{"compound": "Ca₃Ga₂N₄", "space_group": "I4₁/acd, No. 142", "method": "a learned potential, on slabs that it relaxed and DFT didn't", "average surface energy of the equilibrium crystal shape from slabs relaxed with a machine-learned potential rather than DFT [J/m^2]": 1.39, "percentage area of the dominant form in the equilibrium habit, from slabs optimised with a machine-learned interatomic potential and not DFT [%]": 51, "flatness of the equilibrium crystal shape from slabs relaxed with a machine-learning potential rather than DFT": 1, "equilibrium crystal shape (ECS) elongation from MLFF-relaxed slabs without DFT relaxation": 1.02, "sphericity Ψ of the Wulff construction from slabs optimized with a machine-learned interatomic potential and not with DFT": 0.95}